crystal; space group; theory; result
wurtzite gallium monophosphide; -; PBEsol; "volume of the conventional unit cell 80.25 Å³; number of formula units Z 2"
ScNb₂B₄; Immm; HSE06; "unit cell volume 148.6 Å³; number of atoms in the cell 14"
SrY₄Ag₅; P4/mmm; WC; "unit cell volume 239.0 Å³; number of formula units Z 1"
CsKInBi; R3m; LAK; cell volume V (hexagonal axes, Z = 3) 569.2 Å³